ordered Mg₀.₅Zn₀.₅ThN₂ (space group Pmm2, #25); DFT-r2SCAN; conduction-band effective mass: 0.30 m_0
CaMg₂As₂ (space group P-3m1, #164), Asᵢ defect; r²SCAN with HSE06 band edges (remark: further charges may be stable); (2+/3+) triple donor level above the valence band: 0.06 eV; (2+/3+) triple donor level below the conduction band: 1.85 eV; (+/2+) double donor level above the valence band: 0.29 eV; (+/2+) double donor level below the conduction band: 1.61 eV; (-/+) transition level above the valence band: 0.67 eV; (-/+) transition level below the conduction band: 1.23 eV
Co₇Pt₃ (space group C2/m, #12); r²SCAN+rVV10; formation enthalpy: -0.08 eV per atom
Ca₃AlAs₃ (space group Pnma, #62), T/K = 600; DFT-r2SCAN; ω at 50% κph accumulation: 56 cm^-1; ω at 90% κph accumulation: 134 cm^-1